Computed values

## Ga$_2$TeS$_2$ [I4$_1$md], silicon replacing gallium, in the growth that favours it most
r2SCAN+rVV10 with HSE06 band edges results
remark: further charges may be stable
formation energy at the VBM for charge state +1: -0.64 eV
formation energy at the VBM for charge state -1: 3.84 eV

## GeIrTe [Pbca]
r²SCAN results
volume: 20 A^3/atom

## Al$_6$PtLa$_2$Si$_4$ [R-3m]
r²SCAN results
calculated band gap in the presence of spin-orbit coupling: 0.00 eV

## Sr3InP3 [Pnma], electrons
HSE06 + spin-orbit coupling results
maximum power factor divided by relaxation time at 300 K with a Seebeck coefficient magnitude of at least 100 μV/K: 6.2 ×10¹⁰ W/(m K² s)

## AcKS$_2$ [R-3m]
r2SCAN+rVV10 results
zz component of the S electric-field-gradient tensor in its principal axis system: 0.21 ×10²¹ V/m²
(V$_{xx}$ − V$_{yy}$)/V$_{zz}$ at the S site: 0.00
S quadrupolar coupling constant C$_Q$ (absolute value): 0.344 MHz
highest ν$_{NQR}$(S): 0.172 MHz

## InZnLaCa, thin (110)-oriented layer, about 8 Å thick, with Eu for the outermost Ca
PBEsol results
E$_{vac}$ − E$_F$: 3.3 eV

## Mg3RuPd2Ga3 [P-62m]
r²SCAN results
zz component of the Mg electric-field-gradient tensor in its principal axis system: 0.44 ×10²¹ V/m²
(V$_{xx}$ − V$_{yy}$)/V$_{zz}$ at the Mg site: 0.93
Mg quadrupolar coupling constant C$_Q$ (absolute value): 2.11 MHz
highest ν$_{NQR}$(Mg): 0.564 MHz
zz component of the Ru electric-field-gradient tensor in its principal axis system: 0.51 ×10²¹ V/m²
(V$_{xx}$ − V$_{yy}$)/V$_{zz}$ at the Ru site: 0.00

## Mg$_2$NaRbP$_2$ [P4mm]
PBEsol results
hole effective mass (harmonic mean over directions): 0.701 m0
shear modulus (VRH average): 15.93 GPa
VRH Young's modulus: 39.47 GPa
elastic stiffness coefficient c$_{11}$: 77.29 GPa
elastic stiffness coefficient c$_{12}$: 6.76 GPa